crystal; symmetry; system; method; largest Cl–ligand distance in the first coordination shell [Å]; mean transverse normal strain [%]
Ca2Cs4Cl4IBr3; Amm2; -0.5% uniaxial strain parallel to [010]; HSE; 2.729; 0.135